Simulation summary

Zr2HfS6 (space group P-31m) by SCAN+rVV10 -> cell volume V 204.8 Å³, number of formula units Z 1
AlIn2Y2N5 (space group R-3m) by PET-OMAD-S (machine-learned potential) -> cell volume V (hexagonal axes, Z = 3) 371.2 Å³, volume per atom 12.37 Å³
shandite-type In2Ni3S2 by PET-MAD-S 1.6 (machine-learned potential) -> cell volume V (hexagonal axes, Z = 3) 339.0 Å³, volume per atom 16.14 Å³
NbHfLuO6 (space group P1) by DFT-r2SCAN -> cell volume V 209.7 Å³, number of atoms in the cell 18